Computed values

With r²SCAN, we obtain for Cu2InGaO4 (P-3m1, no. 164) a mean longitudinal polar phonon of 61 meV.